Simulation summary

We ran r²SCAN on TiTaNi2Al3Si [Pmm2, No. 25] and found that its mean interatomic distance between silicon and its 12 nearest neighbouring atoms is 2.810 angstrom.
We ran r²SCAN on Rh2Pt6Cu [C2/m, No. 12] and found that its quadrupole asymmetry parameter for rhodium is 0.12, its EFG tensor eigenvalue Vzz for Cu is -1.02 ×10²¹ V/m², its quadrupole asymmetry parameter for copper is 0.62, its Cu quadrupolar coupling constant CQ (absolute value) is 5.42 MHz and its position of the highest-frequency peak in the copper NQR spectrum is 2.88 MHz.
We ran r²SCAN with HSE06 band edges on a Sb substitutional on Sn (Sb_Sn) in SrSnSi3O9 [P-6c2, No. 188] (under the most favorable growth conditions for the defect) and found that its energy of formation for net charge +1 with the electron chemical potential at the VBM is -3.10 eV and its energy of formation for net charge -1 with the electron chemical potential at the VBM is 5.37 eV.
We ran G0W0@r²SCAN on Zr2CN [R-3m] (start: r²SCAN) and found that its G0W0 quasiparticle weight at the Fermi level (r2SCAN starting point) is 0.74, its Fermi-level band narrowing in r2SCAN-based single-shot GW is -4 % and its occupied quasiparticle bandwidth from one-shot GW on r2SCAN is 6.99 eV.
We ran r²SCAN on Sr3MgZn2 [P4/mmm, No. 123] and found that its ħω_p (intraband, unscreened) is 4.36 eV, its first (lowest) plasmon energy is 9.18 eV, its localized surface plasmon resonance quality factor −ε1/ε2 at 633 nm is 0.79, its total solar absorptance of an opaque surface is 32 %, its T_lum (film thickness 10 nm) is 41 % and its spectral extent of optical hyperbolicity is 0.00 eV.
When Mg6Co16Si7 [Fm-3m, No. 225] is calculated with r²SCAN, the N_3d(EF) of Co in states/(eV·Co atom) is 0.87 and the N_3p(EF) of Si in states/(eV·Si atom) is 0.21.
We ran r²SCAN+rVV10 on PbSn2Se3 [P-3m1, No. 164] and found that its cell volume per atom is 27.5 Å^3/atom.
When the V5Si3 (100) [I4/mcm]/Ca3SnO (100) [Pm-3m] interface is calculated with r²SCAN+rVV10, the shortest film–substrate distance is 2.10 angstrom and the dipole-induced potential shift at the interface is 2.08 eV.
We ran HSE on a sheet of BeTlSbCl6 [P3] (1 layer) (remark: doubtful) and found that its directionally averaged hole effective mass (harmonic mean) is 2.365 m₀.
When Y2ZnGa2 [P4/mbm, No. 127] is calculated with r²SCAN, the N_4d(EF) of Y in states/(eV·Y atom) is 0.60, the N_3d(EF) of Zn in states/(eV·Zn atom) is 0.014, the N_4s(EF) of Ga in states/(eV·Ga atom) is 0.027 and the N_4p(EF) of Ga in states/(eV·Ga atom) is 0.33.
We ran r²SCAN on P on N's site next to P on N's site in wurtzite GaN [P63mc] and found that its complex binding energy (positive means attraction) for P_N^• + P_N^• ⇌ (P_N–P_N)^•• is 0.72 eV and its complex binding energy (positive means attraction) for P_N^× + P_N^× ⇌ (P_N–P_N)^× is -0.02 eV.
We ran r²SCAN on BaSr2In6 [P6/mmm, No. 191] and found that its plasma energy is 2.95 eV, its rms electron group velocity at EF is 4.30 ×10⁵ m/s, its ρλ is 27.2 ×10⁻¹⁶ Ω m², its minimum plasma energy ħω_p is 2.80 eV, its highest plasma frequency ωp in any direction is 3.23 eV and its ρλ product along the best axis is 20.3 ×10⁻¹⁶ Ω m².